First-principles data

crystal & space group & method & unit cell volume [Å³] & number of formula units Z \\
\hline
tungsten disulphide & P-3m1 & LDA & 50.94 & 1 \\